First-principles data

Calculations on orthorhombic H2NaNpO4 (P2_12_12_1, orthorhombic) with r2SCAN yield an energy of formation of -2.26 eV per atom.

With PBEsol, we obtain for orthorhombic CdPb3Sn2Te6 (Amm2, orthorhombic) an energy of formation of -0.31 eV per atom.

Calculations on orthorhombic AgNbO3 (Pbcm, orthorhombic) with BEEF-vdW yield an energy of formation of -1.88 eV per atom.

With LDA, we obtain for Hf2VS5Te (P3m1) (remark: doubtful: it includes the strain energy of another functional's geometry) an energy of formation of -1.23 eV per atom.

With r2SCAN, we obtain for monoclinic COY3 (C2/m, monoclinic) an energy of formation of -1.54 eV per atom.

Calculations on monoclinic Cs3F7Th (Cm, monoclinic) with r2SCAN yield an energy of formation of -3.67 eV per atom.

With HSE06, we obtain for CaAgGa2Si (Imm2) (remark: doubtful: it includes the strain energy of another functional's geometry) an energy of formation of -0.33 eV per atom.

With r2SCAN, we obtain for cubic CoH6NaPb (F-43m, cubic) an energy of formation of -0.05 eV per atom.

Calculations on NiCmO3 (Pnma) with r2SCAN+U yield an energy of formation of -2.35 eV per atom.

With r2SCAN, we obtain for Ni2PdS4 (Fd-3m) an energy of formation of -0.42 eV per atom.

Calculations on Sc3Pd2Si4 (C2/m) with r2SCAN yield an energy of formation of -0.88 eV per atom.

Calculations on rhombohedral C16H12I2 (R-3m, rhombohedral) with r2SCAN+rVV10 yield an energy of formation of 0.40 eV per atom.

Calculations on Rb3Ac3PuS8 (R-3m) with r2SCAN+rVV10 yield an energy of formation of -2.08 eV per atom.

Calculations on tetragonal Al4Ca2CuPt3 (P-4m2, tetragonal) with r2SCAN yield an energy of formation of -0.92 eV per atom.

Calculations on rhombohedral Br6MgNa2Sn (R3, rhombohedral) with r2SCAN+rVV10 yield an energy of formation of -1.44 eV per atom.

Calculations on rhombohedral As3Be3H3MgZn2 (R3, rhombohedral) with PBEsol yield an energy of formation of 0.02 eV per atom.